r2SCAN+rVV10 run on HgSe (mercury selenide) [R-3c, no. 167] finished: conventional cell volume (hexagonal axes) = 1340 Å³, number of formula units Z = 18
SevenNet-l3i5 (machine-learned potential) run on Sr4N2HBr [R-3m] finished: conventional cell volume (hexagonal axes) = 544.5 Å³, number of atoms in the cell = 24
HSE06 hybrid DFT run on LaGaSiN [P4/nmm] finished: conventional cell volume (8 atoms) = 142.4 Å³, volume per atom = 17.80 Å³
r2SCAN meta-GGA run on CuAg2AsSe4 [I-42m, no. 121] finished: conventional cell volume = 389.3 Å³, number of atoms in the cell = 16
PET-MAD-S 1.6+D3(BJ) (machine-learned potential) run on rhombohedral alite (tricalcium silicate) finished: conventional cell volume (hexagonal axes, Z = 9) = 1090 Å³
r2SCAN meta-GGA run on Ba2CuAl [R3m] finished: conventional cell volume (hexagonal axes, 12 atoms) = 480.7 Å³
GAM run on Nb2Ru [P4/mmm] finished: conventional cell volume (6 atoms) = 100.3 Å³
SevenNet-0 (machine-learned potential) run on Ni3Pt [Pmmm, no. 47] finished: conventional cell volume (4 atoms) = 48.61 Å³
PET-OMat-S (machine-learned potential) run on AlIrTiCa [P4/nmm, no. 129] finished: conventional cell volume (Z = 2) = 140.0 Å³, volume per atom = 17.50 Å³
GGA-PBEsol run on CsMg2Cl5 [C2] finished: conventional cell volume (16 atoms) = 508.2 Å³
GGA-PBEsol run on D022 Ni3Mo finished: conventional cell volume (Z = 2) = 91.55 Å³
vdW-DF run on TiLiO2 [P4/mmm, no. 123] finished: conventional cell volume (4 atoms) = 36.36 Å³